DFT results

orthorhombic RhSbS3 [Pnma, no. 62], rhodium vacancy | r2SCAN with HSE06 band edges (remark: further charges may be stable) | zero-phonon line for hole capture in charge state -2: 0.82 eV | E_rel (h⁺ capture at q = -2): 0.20 eV | mean phonon energy ħω for hole capture at q = -2: 13 meV | classical barrier for nonradiative hole capture in charge state -2: 0.47 eV | luminescence band maximum for radiative capture of a hole by the defect with charge -2: 0.61 eV | full width at half maximum of the emission band at 300 K for hole capture at charge -2: 0.24 eV
B1 magnesium monoxide, aluminum in an interstitial position | hybrid DFT (HSE06) (remark: further charges may be stable) | zero-phonon line for hole capture in charge state +2: 4.41 eV | E_rel (h⁺ capture at q = +2): 2.57 eV | mean phonon energy ħω for hole capture at q = +2: 51 meV | lower limit on the Huang–Rhys factor for hole capture by a center of charge +2: 50.8 | classical barrier for nonradiative hole capture in charge state +2: 0.33 eV | luminescence band maximum for radiative capture of a hole by the defect with charge +2: 1.84 eV
chalcopyrite BeSnAs2 [I-42d], O on As's site | r2SCAN with HSE06 band edges | zero-phonon line for hole capture in charge state -2: 0.98 eV | E_rel (h⁺ capture at q = -2): 0.13 eV | mean phonon energy ħω for hole capture at q = -2: 28 meV | lower limit on the Huang–Rhys factor for hole capture by a center of charge -2: 4.7 | classical barrier for nonradiative hole capture in charge state -2: 1.37 eV | luminescence band maximum for radiative capture of a hole by the defect with charge -2: 0.85 eV
tetragonal Mg2TiO4 (dimagnesium titanate) [P4122, no. 91], nitrogen at the oxygen position, 8d site (0.26, 0.48, 0.98) | r2SCAN with HSE06 band edges (remark: further charges may be stable) | ZPL (e⁻ capture at q = 0): 3.17 eV | Franck–Condon relaxation energy on electron trapping by the 0 charge state: 1.41 eV | mean energy of the phonons coupled to electron capture by a center of charge 0: 68 meV | HR factor S, lower limit (e⁻ capture, charge state 0): 20.9 | free-to-bound emission peak (radiative electron capture, initial q = 0): 1.75 eV
monoclinic BaPd2S4 [P21/m, no. 11], sulfur vacancy, Wyck. 2e, frac. coords [0.8, 0.25, 0.51] | r2SCAN with HSE06 band edges | ZPL (e⁻ capture at q = +1): 1.24 eV | Franck–Condon relaxation energy on electron trapping by the +1 charge state: 0.43 eV | mean energy of the phonons coupled to electron capture by a center of charge +1: 19 meV | HR factor S, lower limit (e⁻ capture, charge state +1): 22.5 | classical barrier height Eb for radiationless electron capture at defect charge +1: 0.38 eV | free-to-bound emission peak (radiative electron capture, initial q = +1): 0.81 eV
rhombohedral In6MoO12 [R-3, no. 148], molybdenum vacancy | r2SCAN with HSE06 band edges | zero-phonon line for hole capture in charge state -2: 2.11 eV | E_rel (h⁺ capture at q = -2): 0.83 eV | mean phonon energy ħω for hole capture at q = -2: 53 meV | lower limit on the Huang–Rhys factor for hole capture by a center of charge -2: 15.5 | classical barrier for nonradiative hole capture in charge state -2: 0.50 eV | luminescence band maximum for radiative capture of a hole by the defect with charge -2: 1.29 eV
orthorhombic dibismuth triselenide [Pnma, no. 62], tin at the bismuth position, Wyckoff 4c, x = 0.01, y = 0.25, z = 0.17 | r2SCAN+rVV10 with HSE06 band edges (remark: further charges may be stable) | ZPL (e⁻ capture at q = 0): 0.92 eV | Franck–Condon relaxation energy on electron trapping by the 0 charge state: 0.24 eV | mean energy of the phonons coupled to electron capture by a center of charge 0: 17 meV | HR factor S, lower limit (e⁻ capture, charge state 0): 14.3 | classical barrier height Eb for radiationless electron capture at defect charge 0: 0.49 eV | free-to-bound emission peak (radiative electron capture, initial q = 0): 0.68 eV
tetragonal Ag2AlBS4 [I-4, no. 82], sulfur vacancy | r2SCAN with HSE06 band edges (remark: further charges may be stable) | ZPL (e⁻ capture at q = +2): 2.07 eV | Franck–Condon relaxation energy on electron trapping by the +2 charge state: 1.03 eV | mean energy of the phonons coupled to electron capture by a center of charge +2: 14 meV | classical barrier height Eb for radiationless electron capture at defect charge +2: 0.27 eV | free-to-bound emission peak (radiative electron capture, initial q = +2): 1.04 eV | PL FWHM (300 K, electron capture, initial charge +2): 0.55 eV
monoclinic AuAsO4 [C2/c, no. 15], nitrogen at the oxygen position, Wyckoff site 8f, x = 0.02, y = 0.23, z = 0.07 | r2SCAN with HSE06 band edges | zero-phonon line for hole capture in charge state -1: 2.77 eV | E_rel (h⁺ capture at q = -1): 1.16 eV | mean phonon energy ħω for hole capture at q = -1: 34 meV | lower limit on the Huang–Rhys factor for hole capture by a center of charge -1: 34.6 | classical barrier for nonradiative hole capture in charge state -1: 0.56 eV | luminescence band maximum for radiative capture of a hole by the defect with charge -1: 1.61 eV
rhombohedral Cu4SnP10 [R3m, no. 160], phosphorus vacancy, site multiplicity 9, Wyckoff letter b, coordinates 0.17, 0.83, 0.33 | r2SCAN with HSE06 band edges | zero-phonon line for hole capture in charge state 0: 0.86 eV | E_rel (h⁺ capture at q = 0): 0.24 eV | mean phonon energy ħω for hole capture at q = 0: 16 meV | lower limit on the Huang–Rhys factor for hole capture by a center of charge 0: 14.9 | classical barrier for nonradiative hole capture in charge state 0: 0.41 eV | luminescence band maximum for radiative capture of a hole by the defect with charge 0: 0.62 eV
MgZnSe2 [Pmc21], Zn vacancy | r2SCAN+rVV10 with HSE06 band edges | ZPL (e⁻ capture at q = -1): 1.42 eV | Franck–Condon relaxation energy on electron trapping by the -1 charge state: 0.42 eV | mean energy of the phonons coupled to electron capture by a center of charge -1: 28 meV | HR factor S, lower limit (e⁻ capture, charge state -1): 14.7 | classical barrier height Eb for radiationless electron capture at defect charge -1: 0.61 eV | free-to-bound emission peak (radiative electron capture, initial q = -1): 1.01 eV
Zn2SnSiN4 [Pmn21], N vacancy, site 2a at 0 0.68 0.33 | r2SCAN with HSE06 band edges | ZPL (e⁻ capture at q = +2): 2.35 eV | Franck–Condon relaxation energy on electron trapping by the +2 charge state: 0.64 eV | mean energy of the phonons coupled to electron capture by a center of charge +2: 44 meV | HR factor S, lower limit (e⁻ capture, charge state +2): 14.5 | classical barrier height Eb for radiationless electron capture at defect charge +2: 1.15 eV | free-to-bound emission peak (radiative electron capture, initial q = +2): 1.72 eV
tetragonal CdZn4O5 [I-4m2, no. 119], nitrogen at the oxygen position, 4f site at (0, 0.5, 0.06) | r2SCAN with HSE06 band edges | zero-phonon line for hole capture in charge state -1: 1.64 eV | E_rel (h⁺ capture at q = -1): 0.38 eV | mean phonon energy ħω for hole capture at q = -1: 45 meV | lower limit on the Huang–Rhys factor for hole capture by a center of charge -1: 8.3 | classical barrier for nonradiative hole capture in charge state -1: 1.05 eV | luminescence band maximum for radiative capture of a hole by the defect with charge -1: 1.26 eV
Mg2TeSe [Cm], N on Te's site, site 2a at 0.67 0 0.53 | r2SCAN+rVV10 with HSE06 band edges (remark: further charges may be stable) | ZPL (e⁻ capture at q = 0): 2.42 eV | Franck–Condon relaxation energy on electron trapping by the 0 charge state: 0.52 eV | mean energy of the phonons coupled to electron capture by a center of charge 0: 25 meV | HR factor S, lower limit (e⁻ capture, charge state 0): 20.5 | classical barrier height Eb for radiationless electron capture at defect charge 0: 1.76 eV | free-to-bound emission peak (radiative electron capture, initial q = 0): 1.91 eV
ZrMo2O8 [C2/m], Mo on Zr's site | r2SCAN+rVV10 with HSE06 band edges | zero-phonon line for hole capture in charge state +1: 2.55 eV | E_rel (h⁺ capture at q = +1): 0.60 eV | mean phonon energy ħω for hole capture at q = +1: 106 meV | lower limit on the Huang–Rhys factor for hole capture by a center of charge +1: 5.6 | classical barrier for nonradiative hole capture in charge state +1: 1.58 eV | luminescence band maximum for radiative capture of a hole by the defect with charge +1: 1.95 eV
perovskite lanthanum yttriate, oxygen vacancy, 8d site (0.19, 0.57, 0.69) | DD-RSH-CAM (remark: further charges may be stable) | zero-phonon line for hole capture in charge state +1: 4.10 eV | mean phonon energy ħω for hole capture at q = +1: 48 meV | luminescence band maximum for radiative capture of a hole by the defect with charge +1: 3.04 eV